Compound	Symmetry	Theory	Remark	Result
InGeS<sub>3</sub>	P-31m	HSE06	-	calculated least direct gap 2.65 eV; calculated band gap with spin-orbit coupling 1.91 eV
Mg<sub>2</sub>NCl	R-3m	HSE06	-	calculated least direct gap 3.65 eV
Dy<sub>2</sub>MgTiO<sub>6</sub>	P2<sub>1</sub>/c	PBE0	4f levels left out	calculated least direct gap 5.98 eV
FrKTe<sub>5</sub>	Cm	HSE06	-	calculated least direct gap 1.23 eV; calculated band gap with spin-orbit coupling 0.84 eV; calculated least direct gap with spin-orbit coupling 1.13 eV
La<sub>4</sub>NiSi<sub>5</sub>O<sub>18</sub>	Pm	HSE06	-	calculated least direct gap 1.56 eV
AsSeS	P21/c	HSE06	-	calculated least direct gap 1.35 eV
Sr2CuAgAs2	P-6m2	HSE06	-	calculated least direct gap 0.58 eV; calculated band gap with spin-orbit coupling 0.52 eV; calculated least direct gap with spin-orbit coupling 0.52 eV
BeAu<sub>2</sub>SiSe<sub>4</sub>	I222	r2SCAN	-	calculated least direct gap 0.91 eV